Computed values

With r2SCAN, we obtain for Lu<sub>2</sub>NaRbO<sub>4</sub> (P-6m2, no. 187) a total spin moment of 0.00 μB/formula unit.